DFT results

Sc6TeSe2 in P21/c was studied in DFT-r2SCAN, where its unit-cell volume equals 413.1 Å³ and its number of atoms in the cell equals 18.
Within DFT-PBE, Pb2BiTaO6 in P4/mmm is found to have a unit-cell volume of 157.3 Å³ and a number of formula units Z of 1.
NaC4 in R-3m, rhombohedral was studied in r2SCAN+rVV10, where its unit-cell volume (hexagonal axes) equals 481.5 Å³ and its number of formula units Z equals 6.
Within DFT (LDA), tin disulfide in Ibam, orthorhombic is found to have a unit-cell volume of 325.8 Å³ and a number of formula units Z of 4.
Hf3Ge2 in P4/mbm, tetragonal was studied in MACE-MPA-0 (a learned potential that was trained on PBE), at its own relaxed structure and not DFT's, where its unit-cell volume equals 186.8 Å³, its number of atoms in the cell equals 10 and its volume per atom equals 18.68 Å³.
Within r2SCAN+D3(BJ)-ATM, Al2GaIn2As5 in R3m, rhombohedral is found to have a unit-cell volume (hexagonal axes) of 742.2 Å³ and a number of formula units Z of 3.
Ga3AlBSb5 in R3m was studied in PET-OMat-S (machine-learned potential), where its unit-cell volume (hexagonal axes) equals 830.4 Å³, its number of atoms in the cell equals 30 and its volume per atom equals 27.68 Å³.
Within PET-MAD-S 1.6 (machine-learned potential), silver tetrafluoroaurate in I4/mcm, tetragonal is found to have a unit-cell volume (24 atoms) of 355.2 Å³.
WRh3 in P63/mmc was studied in DFT (LDA), where its unit-cell volume equals 109.4 Å³ and its number of atoms in the cell equals 8.
Within MACE-MPA-0 (machine-learned potential), Pt2YSi2 in P4/nmm, tetragonal is found to have a unit-cell volume of 174.4 Å³ and a number of formula units Z of 2.
Within DFT-r2SCAN, ZnSr3RbPAs2 in Pmm2, orthorhombic is found to have a unit-cell volume of 288.4 Å³, a number of atoms in the cell of 8 and a volume per atom of 36.05 Å³.
Within DFT (LDA), BaNi4O8 in R-3m is found to have a unit-cell volume (hexagonal axes, 39 atoms) of 493.9 Å³.
Within DFT-r2SCAN, Ta3Pb2TlO10 in P4/mmm, tetragonal is found to have a unit-cell volume of 236.8 Å³ and a number of formula units Z of 1.
Within DFT-r2SCAN, Zn15Rh in P-6m2, hexagonal is found to have a unit-cell volume (Z = 1) of 222.1 Å³.
ordered OsGe0.25Si0.75 in R3, rhombohedral was studied in DFT-PBEsol, where its unit-cell volume (hexagonal axes) equals 328.7 Å³ and its number of atoms in the cell equals 24.
Cu12IrNi in P-1, triclinic was studied in DFT-r2SCAN, where its unit-cell volume equals 162.6 Å³ and its number of atoms in the cell equals 14.
InGaSeS in Ima2 was studied in PET-OMat-S (machine-learned potential), where its unit-cell volume equals 409.4 Å³, its number of formula units Z equals 4 and its volume per atom equals 25.58 Å³.
molybdenum diphosphide in P6_3/mmc, hexagonal was studied in PET-MAD-S 1.6 (machine-learned potential), where its unit-cell volume equals 179.4 Å³ and its number of atoms in the cell equals 12.
Nb2Tl4O7 in P-3m1, trigonal was studied in DFT-r2SCAN, where its unit-cell volume (Z = 1) equals 266.1 Å³ and its volume per atom equals 20.47 Å³.
Within DFT-r2SCAN, Ru5FeTi4 in P4/mmm, tetragonal is found to have a unit-cell volume (10 atoms) of 141.9 Å³ and a volume per atom of 14.19 Å³.
Within r2SCAN+rVV10, CdI2-type FeBr2 in P-3m1 is found to have a unit-cell volume of 74.79 Å³ and a number of formula units Z of 1.
zinc metagermanate in Ibam, orthorhombic was studied in DFT-PBE, where its unit-cell volume (Z = 8) equals 574.7 Å³.
SnWS3Se in Pm, monoclinic was studied in rev-vdW-DF2, where its unit-cell volume equals 133.2 Å³, its number of formula units Z equals 1 and its volume per atom equals 22.19 Å³.
MgTlLiNaSbSe4 in R3m, rhombohedral was studied in r2SCAN+rVV10, where its unit-cell volume (hexagonal axes, Z = 3) equals 674.2 Å³.